With r2SCAN, we obtain for La$_{2}$Ir$_{2}$In$_{3}$ [C2/m] a hull distance of 52 meV atom⁻¹, a cohesive energy of 4.87 eV atom⁻¹, a density of states at the Fermi level of 0.55 per eV per atom, a bare Sommerfeld coefficient of 9.10 mJ/(mol K²), a ρ of 10.16 g/cm3 and a formation energy per atom including spin-orbit coupling of -0.673 eV atom⁻¹.

With r2SCAN, we obtain for half-Heusler ZrIrAs a lowest Γ-point phonon frequency excluding acoustic modes (imaginary reported as negative) of 169.3 cm⁻¹, an average linear thermal expansion coefficient at room temperature of 6.817 ppm/K, a Grüneisen γ(300 K) of 1.716, a constant-pressure heat capacity (Cp) at room temperature of 71.22 J/(mol K) and a S_298.15 of 97.50 J/(mol K).

With PBEsol+DMFT, we obtain for CoCuSn$_{4}$ [R$\bar{3}$m] an electronic specific heat coefficient C$_{el}$/T of 7.062 mJ/(mol K²).

With PBEsol+DMFT, we obtain for Ni$_{2}$AuZn [I4/mmm] (under biaxial strain of -1.5% in the (001) plane) an electronic specific heat coefficient C$_{el}$/T of 12.708 mJ/(mol K²).

Calculations on MoNi2Si3 [Pmc21] with r2SCAN yield a hull distance of 49 meV atom⁻¹, a cohesive energy of 5.27 eV atom⁻¹, a density of states at the Fermi level of 0.21 per eV per atom, a bare Sommerfeld coefficient of 2.94 mJ/(mol K²) and a ρ of 6.44 g/cm3.

With r2SCAN, we obtain for Rh$_{3}$Au$_{2}$In$_{8}$ [Cmmm] a hull distance of 19 meV atom⁻¹, a cohesive energy of 3.65 eV atom⁻¹, a density of states at the Fermi level of 0.37 per eV per atom, a bare Sommerfeld coefficient of 11.3 mJ/(mol K²), a ρ of 10 g/cm3 and a formation energy per atom including spin-orbit coupling of -0.400 eV atom⁻¹.

Calculations on Sr2RhZn [R3m] with PBEsol+DMFT yield an electronic specific heat coefficient C$_{el}$/T of 7.696 mJ/(mol K²).

Calculations on Zr2Ni3Si5 [Ibam] with r2SCAN yield a hull distance of 52 meV atom⁻¹, a cohesive energy of 5.56 eV atom⁻¹, a density of states at the Fermi level of 0.23 per eV per atom, a bare Sommerfeld coefficient of 5.5 mJ/(mol K²) and a ρ of 6.01 g/cm3.

With r2SCAN, we obtain for NdNiAl$_{4}$ [Cmcm] a hull distance of 5 meV atom⁻¹, a density of states at the Fermi level of 0.33 per eV per atom, a bare Sommerfeld coefficient of 4.62 mJ/(mol K²) and a ρ of 4.85 g/cm3.

With r2SCAN, we obtain for SrSc$_{5}$Al$_{3}$ [P6$_{3}$/mcm] a hull distance of 148 meV atom⁻¹, a cohesive energy of 3.84 eV atom⁻¹, a density of states at the Fermi level of 0.84 per eV per atom, a bare Sommerfeld coefficient of 17.82 mJ/(mol K²) and a ρ of 3.14 g/cm3.

With harmonic phonons in HSE06 (as a correction to r2SCAN's), we obtain for Li3NbO4 [Pmn21] (element: Li) an upper edge divided by lower edge of the lowest-frequency gap in the HSE06 phonon spectrum (set to 1 without a gap) of 1.1, a vibrational zero-point energy (ZPE) with the HSE06 hybrid functional of 75.0 meV atom⁻¹, a phonon entropy at 298 K calculated with the HSE06 hybrid functional of 129.6 J/(mol K), a C$_{V}$ (298 K, harmonic, HSE06) of 144.8 J/(mol K), an average vibrational frequency of Li (HSE06) of 401 cm⁻¹ and a HSE06 mean force constant of Li of 69 N/m.

Calculations on Mg$_{2}$CrTi$_{3}$S$_{8}$ [R$\bar{3}$m] with r2SCAN yield a hull distance of 61 meV atom⁻¹, a cohesive energy of 4.67 eV atom⁻¹, a density of states at the Fermi level of 0.49 per eV per atom, a bare Sommerfeld coefficient of 16.1 mJ/(mol K²) and a ρ of 3.02 g/cm3.

With PBEsol+DMFT at 600 K with a fixed double counting, we obtain for Ti$_{2}$NbTl [Cmcm] (double counting: fixed, bands: pbesol, kelvin: 600) a percentage of magnetic-ion-derived states at the poorer edge of the DMFT gap E$_{g}$, reported as 0 if E$_{g}$ is zero or set by a wide band of 0.00 % and an electronic heat capacity coefficient by DMFT of 11.96 mJ/(mol K²).

Calculations on L10 VIr with PBEsol+DMFT yield an electronic specific heat coefficient C$_{el}$/T of 6.378 mJ/(mol K²).

With r2SCAN, we obtain for In$_{2}$Ir$_{2}$O$_{7}$ [Fd$\bar{3}$m] a molar heat capacity at constant volume at 50 K of 43 J/(mol K), a molar heat capacity at constant volume at 100 K of 100 J/(mol K), a molar heat capacity at constant volume at 200 K of 174 J/(mol K), a molar heat capacity at constant volume at 298 K of 213 J/(mol K), a molar heat capacity at constant volume at 600 K of 255 J/(mol K) and a molar heat capacity at constant volume at 1000 K of 267 J/(mol K).

With PBEsol+DMFT, we obtain for Ir2Co [I4/mmm] an electronic specific heat coefficient C$_{el}$/T of 18.372 mJ/(mol K²).

With r2SCAN, we obtain for Y$_{5}$Cu$_{4}$Ga [P4/mmm] a hull distance of 39 meV atom⁻¹, a cohesive energy of 4.21 eV atom⁻¹, a density of states at the Fermi level of 0.60 per eV per atom, a bare Sommerfeld coefficient of 14.2 mJ/(mol K²) and a ρ of 6.02 g/cm3.

With r2SCAN, we obtain for NiIn with iron occupying 4 out of 12 nickel sites and bismuth occupying 6 out of 12 indium sites (remark: it fails the test of stability) a relative formation volume ΔV$_{f}$/V$_{elements}$ of -11.8 %, a formation enthalpy of 0.0601 eV/atom and a formation energy relative to competing phases of 0.19 eV/atom.

Calculations on half-Heusler LiAlGe with r2SCAN yield a molar heat capacity at constant volume at 50 K of 9.6 J/(mol K), a molar heat capacity at constant volume at 100 K of 30.3 J/(mol K), a molar heat capacity at constant volume at 200 K of 56.1 J/(mol K), a molar heat capacity at constant volume at 298 K of 65.1 J/(mol K), a molar heat capacity at constant volume at 600 K of 72.3 J/(mol K) and a molar heat capacity at constant volume at 1000 K of 73.8 J/(mol K).

Calculations on CaAg$_{10}$Ga$_{2}$ [Fmmm] with r2SCAN yield a hull distance of 54 meV atom⁻¹, a cohesive energy of 2.89 eV atom⁻¹, a density of states at the Fermi level of 0.29 per eV per atom, a bare Sommerfeld coefficient of 8.7 mJ/(mol K²) and a ρ of 8.72 g/cm3.

With r2SCAN, we obtain for Mg$_{8}$Ag$_{2}$Al [Imm2] a hull distance of 44 meV atom⁻¹, a cohesive energy of 2.15 eV atom⁻¹, a density of states at the Fermi level of 0.31 per eV per atom, a bare Sommerfeld coefficient of 8.0 mJ/(mol K²) and a ρ of 3.21 g/cm3.

Calculations on KNaPrTaO$_{5}$ [P4/nmm] with r2SCAN yield a molar heat capacity at constant volume at 50 K of 40.5 J/(mol K), a molar heat capacity at constant volume at 100 K of 93.6 J/(mol K), a molar heat capacity at constant volume at 200 K of 153.0 J/(mol K), a molar heat capacity at constant volume at 298 K of 181.8 J/(mol K), a molar heat capacity at constant volume at 600 K of 211.5 J/(mol K) and a molar heat capacity at constant volume at 1000 K of 219.6 J/(mol K).

With r2SCAN+U, we obtain for LaCoB$_{3}$O$_{7}$ [Cmme] an entropy of lattice vibrations at 50 K of 7 J/(mol K), an entropy of lattice vibrations at 100 K of 30 J/(mol K), an entropy of lattice vibrations at 200 K of 89 J/(mol K), an entropy of lattice vibrations at 298 K of 148 J/(mol K), an entropy of lattice vibrations at 600 K of 298 J/(mol K) and an entropy of lattice vibrations at 1000 K of 434 J/(mol K).

With r2SCAN, we obtain for Hf$_{5}$Ir$_{2}$In$_{4}$ [Pbam] a hull distance of 0.0 meV atom⁻¹, a cohesive energy of 5.65 eV atom⁻¹, a density of states at the Fermi level of 0.24 per eV per atom, a bare Sommerfeld coefficient of 6.2 mJ/(mol K²), a ρ of 12.95 g/cm3 and a formation energy per atom including spin-orbit coupling of -0.595 eV atom⁻¹.

Calculations on ScW$_{2}$Fe$_{9}$ [R$\bar{3}$m] with r2SCAN yield a hull distance of 130 meV atom⁻¹, a cohesive energy of 5.08 eV atom⁻¹, a density of states at the Fermi level of 0.55 per eV per atom, a bare Sommerfeld coefficient of 15.6 mJ/(mol K²), a ρ of 9.63 g/cm3 and a formation energy per atom including spin-orbit coupling of 0.091 eV atom⁻¹.

With PBEsol+DMFT, we obtain for TiRhPt [Imm2] an electronic specific heat coefficient C$_{el}$/T of 7.680 mJ/(mol K²).

With r2SCAN+rVV10, we obtain for AgIn$_{4}$AlTe$_{8}$ [P$\bar{4}$2m] an entropy of lattice vibrations at 50 K of 134 J/(mol K), an entropy of lattice vibrations at 100 K of 291 J/(mol K), an entropy of lattice vibrations at 200 K of 500 J/(mol K), an entropy of lattice vibrations at 298 K of 633 J/(mol K), an entropy of lattice vibrations at 600 K of 872 J/(mol K) and an entropy of lattice vibrations at 1000 K of 1050 J/(mol K).

Calculations on rhombohedral lanthanum platinum copper boride La₂Pt₆CuB [R3̄m] with r2SCAN yield a hull distance of 34 meV atom⁻¹, a cohesive energy of 6.09 eV atom⁻¹, a density of states at the Fermi level of 0.32 per eV per atom, a bare Sommerfeld coefficient of 7.6 mJ/(mol K²), a ρ of 13.83 g/cm3 and a formation energy per atom including spin-orbit coupling of -0.849 eV atom⁻¹.

Calculations on Cd$_{2}$SiGeP$_{4}$ [I$\bar{4}$] with PBEsol yield a direction-averaged optical dielectric constant of 11.86, an average linear thermal expansion coefficient at room temperature of 4.647 ppm/K, a Grüneisen γ(300 K) of 0.645, a constant-pressure heat capacity (Cp) at room temperature of 174.96 J/(mol K), a S_298.15 of 229.60 J/(mol K) and a n$_{∞}$ (orientational average) of 3.444.

With r2SCAN, we obtain for HfCuGe [P63/mmc] a hull distance of 71 meV atom⁻¹, a cohesive energy of 5.19 eV atom⁻¹, a density of states at the Fermi level of 0.31 per eV per atom, a bare Sommerfeld coefficient of 2.22 mJ/(mol K²), a ρ of 11 g/cm3 and a formation energy per atom including spin-orbit coupling of -0.476 eV atom⁻¹.

With PBEsol+DMFT, we obtain for LaCoSi$_{2}$ [Cmcm] an electronic specific heat coefficient C$_{el}$/T of 5.872 mJ/(mol K²).

With r2SCAN, we obtain for K2Mg(H2P2O7)2·2H2O [P-1] an entropy of lattice vibrations at 50 K of 50 J/(mol K), an entropy of lattice vibrations at 100 K of 146 J/(mol K), an entropy of lattice vibrations at 200 K of 322 J/(mol K), an entropy of lattice vibrations at 298 K of 471 J/(mol K), an entropy of lattice vibrations at 600 K of 825 J/(mol K) and an entropy of lattice vibrations at 1000 K of 1147 J/(mol K).